DFT results

rhombohedral Mg3WO6 [R-3, No. 148], n-type carriers
functional: HSE06 + spin-orbit coupling
peak thermoelectric power factor per relaxation time at 300 K: 15 ×10¹⁰ W/(m K² s)
peak thermoelectric power factor per relaxation time at 600 K: 17 ×10¹⁰ W/(m K² s)
peak thermoelectric power factor per relaxation time at 900 K: 15 ×10¹⁰ W/(m K² s)

hexagonal ZrTe2 [P6_3mc, No. 186]
functional: r²SCAN+rVV10
volume: 31.6 Å3/atom

monoclinic Zn2P2S7 [C2, No. 5]
functional: r²SCAN shifted to the HSE06 gap
direct-transition absorption onset at α = 1 × 10⁴ cm⁻¹: 3.69 eV
calculated absorption onset relative to the band gap: 0.28 eV
direct-transition absorption onset at α = 10 × 10⁴ cm⁻¹: 4.10 eV
direct optical absorption coefficient α at λ = 589 nm: 0.00 per μm
ideal solar cell efficiency for a 0.5 μm thick absorber with direct absorption only: 0.6 %

tetragonal Cs2AgGeBr5Cl [I4mm, No. 107], on the lattice of Cs2AgPbBr5Cl
functional: HSE03
average DOS within approximately ±0.2 eV of the Fermi level: 0.176 states/eV per atom

rhombohedral BaSrTeSe [R3m, No. 160], at 300 K
functional: r²SCAN+rVV10
lattice thermal conductivity κL: 5.2 W m⁻¹ K⁻¹
lattice thermal conductivity κl in the absence of isotopic disorder: 5.3 W m⁻¹ K⁻¹
lattice thermal conductivity including grain-boundary scattering (100 nm grains): 3.7 W m⁻¹ K⁻¹
lattice thermal diffusivity: 4.7 mm²/s
volumetric heat capacity at constant volume: 1.11 MJ/(m³ K)
heat-capacity-weighted relative anharmonic linewidth (% of phonon frequency): 0.96

FeTeO3F [P21/c], neutral O vacancy (site 3 of 3), 48-atom cell, from the pure elements
functional: DFT-PBEsol
remark: not the ground state
E_f: 2.83 eV

hexagonal Zr4C2SbTe [P-6m2, No. 187]
functional: DFT (r2SCAN)
optical absorption per unit volume of a small spherical particle in water between 400 and 700 nm: 18 μm²/μm³
optical absorption per unit volume of a small spherical particle in water between 700 and 1350 nm: 5.4 μm²/μm³

cubic Ga3AlN4 [P-43m, No. 215]
functional: DFT (r2SCAN)
E_hull: 12 meV per atom
energy of cohesion: 4.79 eV/atom
crystallographic density Dx: 5.45 g cm⁻³